Calculations on LiNbCoAl in #216 with optPBE-vdW yield a cell volume V of 212.1 Å³ and a number of formula units Z of 4.

With MACE-MPA-0 (machine-learned potential), we obtain for K2LiSb in #216 a volume of the conventional unit cell of 472.4 Å³ and a number of formula units Z of 4.

With r²SCAN+U, we obtain for CuSeO4·H2O in #2 a volume of the conventional unit cell (18 atoms) of 192.4 Å³ and a volume per atom of 10.69 Å³.

With DFT-r2SCAN, we obtain for K2BiInO4 in #10 a volume of the conventional unit cell (Z = 1) of 127.8 Å³.

Calculations on Co6Zn3SnPb2 in #71 with MACE-MPA-0 (machine-learned potential) yield a unit cell volume (24 atoms) of 337.4 Å³ and a volume per atom of 14.06 Å³.

With DFT-HSE06, we obtain for Fr2HgF2Cl2 in #139 a volume of the unit cell of 417.4 Å³, a number of atoms in the cell of 14 and a volume per atom of 29.81 Å³.

Calculations on Mn3CdGe2 in #191 with HISS (remark: doubtful) yield a unit cell volume (6 atoms) of 120.3 Å³ and a volume per atom of 20.05 Å³.

Calculations on Pt2GeSi in #31 with PET-OMAD-S (machine-learned potential) yield a cell volume (8 atoms) of 124.0 Å³ and a volume per atom of 15.50 Å³.

With PBEsol+SOC, we obtain for Cu2C in #225 a volume of the unit cell (12 atoms) of 118.4 Å³.

With DFT-HSE06, we obtain for Ir2CuAl in #99 a cell volume (Z = 1) of 52.64 Å³.

With PET-OMAD-S (machine-learned potential), we obtain for Pt2SSe in #115 a conventional cell volume of 79.05 Å³ and a number of formula units Z of 1.

With DFT-PBE, we obtain for Pb2GaVO6 in P4/mmm a unit-cell volume (Z = 1) of 120.7 Å³.

Calculations on LiLa2AgO2Se2 in P-4m2 with r²SCAN+D3(BJ)-ATM yield a volume of the conventional unit cell of 154.5 Å³, a number of formula units Z of 1 and a volume per atom of 19.31 Å³.

With DFT-r2SCAN, we obtain for yttrium(III) selenide in #15 a unit cell volume (Z = 4) of 578.9 Å³.

Calculations on YAl2InN4 in #119 with PET-MAD-S 1.6 (machine-learned potential) yield a volume of the conventional unit cell of 178.8 Å³ and a number of formula units Z of 2.

Calculations on AgCd2AlS4 in #121 with PET-OMat-S+D3(BJ) (machine-learned potential) yield a volume of the conventional unit cell of 366.9 Å³, a number of atoms in the cell of 16 and a volume per atom of 22.93 Å³.

With DFT-PBEsol, we obtain for Rb2ReCl6 in #225 a unit-cell volume of 980.1 Å³ and a number of atoms in the cell of 36.

Calculations on Rb4CuAsBr3 in #187 with DFT-PBE yield a unit-cell volume (9 atoms) of 393.4 Å³ and a volume per atom of 43.71 Å³.

With DFT-r2SCAN, we obtain for LiBi in #123 a unit cell volume of 47.90 Å³, a number of atoms in the cell of 2 and a volume per atom of 23.95 Å³.

Calculations on L10 manganese aluminum with DFT-PBEsol yield a unit cell volume of 25.53 Å³ and a number of formula units Z of 1.

Calculations on CaHfNbIr2 in I-4m2 with DFT-r2SCAN yield a unit cell volume (10 atoms) of 212.3 Å³.

Calculations on Tl2BiSbS4 in #12 with PET-OMAD-S (machine-learned potential) yield a unit cell volume (Z = 2) of 406.2 Å³ and a volume per atom of 25.39 Å³.

With EAM (force field), we obtain for Ta4CuAl3 in #156 a unit cell volume of 134.2 Å³ and a number of atoms in the cell of 8.

Calculations on rubidium auride in #225 with DFT-PBE yield a cell volume of 362.2 Å³ and a number of atoms in the cell of 8.